{"formula": "GaAlSeS", "sg": "P3m1", "xc": "LDA", "remark": "without LO-TO splitting", "top optical phonon [cm-1]": 440}
{"formula": "SrCu2", "sg": "Fd-3m, #227", "xc": "LDA", "remark": "without LO-TO splitting", "top optical phonon [cm-1]": 153}